La-Ir-Au compound La2IrAu (space group P2_1/m) / DFT (r2SCAN) / plasma frequency 3.79 eV / rms Fermi velocity 4.54 ×10⁵ m/s / resistivity times mean free path 16.9 ×10⁻¹⁶ Ω m² / lowest plasma frequency 3.38 eV / highest plasma frequency 4.10 eV / resistivity times mean free path along best axis 14.1 ×10⁻¹⁶ Ω m²
yttrium nickel phosphide (YNiP2) (space group P4/nmm) / DFT (r2SCAN) / plasma frequency 3.93 eV / rms Fermi velocity 3.51 ×10⁵ m/s / resistivity times mean free path 13.7 ×10⁻¹⁶ Ω m² / lowest plasma frequency 2.34 eV / highest plasma frequency 4.52 eV / resistivity times mean free path along best axis 10.3 ×10⁻¹⁶ Ω m²
La6As3Te2Se (space group C2/m) / r2SCAN+rVV10 / plasma frequency 3.45 eV / rms Fermi velocity 5.74 ×10⁵ m/s / resistivity times mean free path 24.9 ×10⁻¹⁶ Ω m² / lowest plasma frequency 3.18 eV / highest plasma frequency 3.67 eV / resistivity times mean free path along best axis 22.9 ×10⁻¹⁶ Ω m²
La-Pt-Cu compound La2PtCu3 (space group Pmm2) / DFT (r2SCAN) / plasma frequency 4.42 eV / rms Fermi velocity 4.66 ×10⁵ m/s / resistivity times mean free path 12.8 ×10⁻¹⁶ Ω m² / lowest plasma frequency 3.79 eV / highest plasma frequency 4.73 eV / resistivity times mean free path along best axis 11.5 ×10⁻¹⁶ Ω m²
Mg-Ni-Rh compound Mg6NiRh2 (space group P4_2/mnm) / DFT (r2SCAN) / plasma frequency 4.64 eV / rms Fermi velocity 5.31 ×10⁵ m/s / resistivity times mean free path 13.2 ×10⁻¹⁶ Ω m² / lowest plasma frequency 4.56 eV / highest plasma frequency 4.68 eV / resistivity times mean free path along best axis 13.0 ×10⁻¹⁶ Ω m²
calcium indium sulfide (CaIn5S8) (space group F-43m) / r2SCAN+rVV10 / plasma frequency 2.52 eV / rms Fermi velocity 5.28 ×10⁵ m/s / resistivity times mean free path 41.8 ×10⁻¹⁶ Ω m²
La-Cu-Au compound La3CuAu3 (space group Imm2) / DFT (r2SCAN) / plasma frequency 3.21 eV / rms Fermi velocity 3.51 ×10⁵ m/s / resistivity times mean free path 19.2 ×10⁻¹⁶ Ω m² / lowest plasma frequency 2.69 eV / highest plasma frequency 3.45 eV / resistivity times mean free path along best axis 16.9 ×10⁻¹⁶ Ω m²
rubidium thallium plutonium selenide (Rb3TlPu3Se8) (space group R-3m) / r2SCAN+rVV10 / plasma frequency 0.87 eV / rms Fermi velocity 1.26 ×10⁵ m/s / resistivity times mean free path 170 ×10⁻¹⁶ Ω m² / lowest plasma frequency 0.17 eV / highest plasma frequency 1.06 eV / resistivity times mean free path along best axis 115 ×10⁻¹⁶ Ω m²
La8GeAs3Se4 (space group R-3m) / r2SCAN+rVV10 / plasma frequency 3.80 eV / rms Fermi velocity 6.86 ×10⁵ m/s / resistivity times mean free path 23.9 ×10⁻¹⁶ Ω m² / lowest plasma frequency 3.77 eV / highest plasma frequency 3.81 eV / resistivity times mean free path along best axis 23.8 ×10⁻¹⁶ Ω m²
Pd4GeP (space group Pnma) / DFT (r2SCAN) / plasma frequency 3.49 eV / rms Fermi velocity 4.96 ×10⁵ m/s / resistivity times mean free path 21.6 ×10⁻¹⁶ Ω m² / lowest plasma frequency 3.15 eV / highest plasma frequency 3.84 eV / resistivity times mean free path along best axis 17.5 ×10⁻¹⁶ Ω m²
In-Ga-Sn compound InGa2Sn (space group P4/mmm) / DFT (r2SCAN) / plasma frequency 10.40 eV / rms Fermi velocity 14.8 ×10⁵ m/s / resistivity times mean free path 7.10 ×10⁻¹⁶ Ω m² / lowest plasma frequency 10.37 eV / highest plasma frequency 10.44 eV / resistivity times mean free path along best axis 7.09 ×10⁻¹⁶ Ω m²
Zr3Co8Ni (space group R3m) / DFT (r2SCAN) / plasma frequency 2.21 eV / rms Fermi velocity 1.71 ×10⁵ m/s / resistivity times mean free path 22.4 ×10⁻¹⁶ Ω m² / lowest plasma frequency 1.72 eV / highest plasma frequency 2.42 eV / resistivity times mean free path along best axis 20.6 ×10⁻¹⁶ Ω m²
La-Ru-Ga compound La2RuGa6 (space group Fm-3m) / DFT (r2SCAN) / plasma frequency 3.55 eV / rms Fermi velocity 3.92 ×10⁵ m/s / resistivity times mean free path 17.2 ×10⁻¹⁶ Ω m²
Mg-Ag-Zn compound MgAg4Zn8 (space group Pmm2) / DFT (r2SCAN) / plasma frequency 6.90 eV / rms Fermi velocity 10.6 ×10⁵ m/s / resistivity times mean free path 11.5 ×10⁻¹⁶ Ω m² / lowest plasma frequency 5.87 eV / highest plasma frequency 7.79 eV / resistivity times mean free path along best axis 9.57 ×10⁻¹⁶ Ω m²
lanthanum zinc germanide (La2Zn6Ge3) (space group P-62m) / DFT (r2SCAN) / plasma frequency 1.39 eV / rms Fermi velocity 3.68 ×10⁵ m/s / resistivity times mean free path 107 ×10⁻¹⁶ Ω m² / lowest plasma frequency 1.28 eV / highest plasma frequency 1.59 eV / resistivity times mean free path along best axis 90.0 ×10⁻¹⁶ Ω m²
Y3BiS2 (space group P-3m1) / DFT (r2SCAN) / plasma frequency 3.07 eV / rms Fermi velocity 4.74 ×10⁵ m/s / resistivity times mean free path 27.5 ×10⁻¹⁶ Ω m² / lowest plasma frequency 2.16 eV / highest plasma frequency 3.43 eV / resistivity times mean free path along best axis 22.3 ×10⁻¹⁶ Ω m²
SrZn2AlGe (space group I4mm) / DFT (r2SCAN) / plasma frequency 4.60 eV / rms Fermi velocity 8.50 ×10⁵ m/s / resistivity times mean free path 20.9 ×10⁻¹⁶ Ω m² / lowest plasma frequency 3.13 eV / highest plasma frequency 5.19 eV / resistivity times mean free path along best axis 17.2 ×10⁻¹⁶ Ω m²
Ca-Mg-Pd compound Ca3Mg9Pd2 (space group Immm) / DFT (r2SCAN) / plasma frequency 4.86 eV / rms Fermi velocity 6.40 ×10⁵ m/s / resistivity times mean free path 14.3 ×10⁻¹⁶ Ω m² / lowest plasma frequency 4.78 eV / highest plasma frequency 5.01 eV / resistivity times mean free path along best axis 13.3 ×10⁻¹⁶ Ω m²
Dy2MgGe2 (space group P4/mbm) / DFT (r2SCAN) / plasma frequency 2.66 eV / rms Fermi velocity 4.94 ×10⁵ m/s / resistivity times mean free path 35.5 ×10⁻¹⁶ Ω m² / lowest plasma frequency 2.32 eV / highest plasma frequency 3.24 eV / resistivity times mean free path along best axis 23.8 ×10⁻¹⁶ Ω m²
LaPd2Au10 (space group Fmmm) / DFT (r2SCAN) / plasma frequency 4.39 eV / rms Fermi velocity 6.52 ×10⁵ m/s / resistivity times mean free path 18.0 ×10⁻¹⁶ Ω m² / lowest plasma frequency 3.50 eV / highest plasma frequency 4.91 eV / resistivity times mean free path along best axis 14.5 ×10⁻¹⁶ Ω m²
BaAu2Zn (space group Pnma) / DFT (r2SCAN) / plasma frequency 3.60 eV / rms Fermi velocity 5.25 ×10⁵ m/s / resistivity times mean free path 21.7 ×10⁻¹⁶ Ω m² / lowest plasma frequency 3.11 eV / highest plasma frequency 4.41 eV / resistivity times mean free path along best axis 14.6 ×10⁻¹⁶ Ω m²
niobium cobalt boride (NbCo2B4) (space group Immm) / DFT (r2SCAN) / plasma frequency 4.29 eV / rms Fermi velocity 5.03 ×10⁵ m/s / resistivity times mean free path 13.9 ×10⁻¹⁶ Ω m² / lowest plasma frequency 3.57 eV / highest plasma frequency 4.79 eV / resistivity times mean free path along best axis 11.0 ×10⁻¹⁶ Ω m²
scandium palladium selenide (ScPd5Se) (space group P4/mmm) / DFT (r2SCAN) / plasma frequency 2.87 eV / rms Fermi velocity 3.16 ×10⁵ m/s / resistivity times mean free path 21.2 ×10⁻¹⁶ Ω m² / lowest plasma frequency 2.75 eV / highest plasma frequency 3.10 eV / resistivity times mean free path along best axis 19.7 ×10⁻¹⁶ Ω m²
Cr-Fe-Ru compound CrFeRu2 (space group P4/mmm) / DFT (r2SCAN) / plasma frequency 6.39 eV / rms Fermi velocity 4.67 ×10⁵ m/s / resistivity times mean free path 6.16 ×10⁻¹⁶ Ω m² / lowest plasma frequency 5.94 eV / highest plasma frequency 6.61 eV / resistivity times mean free path along best axis 5.77 ×10⁻¹⁶ Ω m²